DFT results

According to HSE06, hafnium monosulfide (P6_3/mmc) has a conventional cell volume of 67.37 Å³, a number of atoms in the cell of 4 and a volume per atom of 16.84 Å³.

According to r2SCAN, tetragonal potassium azide (I4/mcm) has a cell volume (16 atoms) of 261.1 Å³.

According to optB88-vdW, PdHgPb4 (I422) has a cell volume of 325.9 Å³ and a number of formula units Z of 2.

At the r2SCAN level, Sb2O5 (Cmmm) shows a unit cell volume (Z = 2) of 189.4 Å³.

According to MACE-MPA-0 (machine-learned potential), calcium digermanide (Cmmm) has a unit cell volume of 143.8 Å³, a number of formula units Z of 2 and a volume per atom of 23.97 Å³.

At the rev-vdW-DF2 level, YTe3 (Cmcm) shows a unit cell volume (Z = 4) of 479.0 Å³.

According to PBEsol, K2GaBiO4 (P2/m) has a volume of the conventional unit cell of 117.9 Å³ and a number of atoms in the cell of 8.

At the LDA level, ordered Ta0.5Nb0.5Pd (P4/mmm) shows a unit cell volume of 62.08 Å³, a number of atoms in the cell of 4 and a volume per atom of 15.52 Å³.

According to PBEsol, indium oxide (C2/m) has a volume of the conventional unit cell (30 atoms) of 368.6 Å³.

At the r2SCAN+U+rVV10 level, Cs3RbMn2Br8 (P-3m1) shows a conventional cell volume of 564.5 Å³ and a number of formula units Z of 1.

According to r2SCAN, CaCu2Se2 (P-3m1) has a conventional cell volume (Z = 1) of 97.56 Å³.

At the PBEsol level, Cd8La2LiZn (Pmm2) shows a unit-cell volume (Z = 1) of 267.1 Å³ and a volume per atom of 22.26 Å³.

According to r2SCAN+rVV10, K12Cd6Te11 (Cm) has a unit cell volume (58 atoms) of 2178 Å³.

At the PBEsol level, InAl4PSb4 (I-4) shows a unit cell volume of 561.8 Å³, a number of atoms in the cell of 20 and a volume per atom of 28.09 Å³.

According to PBEsol, PtZn (Pmmn) has a volume of the conventional unit cell of 57.09 Å³, a number of atoms in the cell of 4 and a volume per atom of 14.27 Å³.

According to PBE, Cu3Au-type HfIr3 has a unit cell volume of 62.28 Å³ and a number of formula units Z of 1.

According to r2SCAN, ScZrCu2Sn2 (P3m1) has a cell volume V of 113.5 Å³, a number of atoms in the cell of 6 and a volume per atom of 18.92 Å³.

At the Stillinger-Weber (force field) level, CdHgZn3S5 (Imm2) shows a unit-cell volume of 434.7 Å³ and a number of formula units Z of 2.

At the HSE06 level, VMoIrCu (Pmmm) shows a unit cell volume of 53.68 Å³ and a number of atoms in the cell of 4.

At the BLYP level, KBr2 (C2/m) (remark: doubtful) shows a unit-cell volume (Z = 4) of 556.2 Å³.

According to r2SCAN, Mg16Hf7MoO32 (C2/m) has a volume of the unit cell of 1422 Å³ and a number of atoms in the cell of 112.

At the PBEsol level, Pt5Sn2 (P4/mmm) shows a volume of the conventional unit cell (Z = 1) of 121.2 Å³.

At the r2SCAN level, Nb3Mn3Ge2Si (P-62m) shows a unit cell volume (9 atoms) of 135.7 Å³ and a volume per atom of 15.08 Å³.

According to PBEsol, ordered LiCl0.5Br0.5 (Amm2) has a volume of the unit cell (8 atoms) of 155.9 Å³.